Simulation summary

crystal, space group, theory, density [g/cm³], energy above competing phases [meV/atom], cohesive energy [eV/atom]
MnTcO4, Cmmm, DFT-r2SCAN, 5.95, 5, 5.31
hexagonal perovskite Nb4Ba5O15, -, DFT-r2SCAN, 6.24, -42, 6.48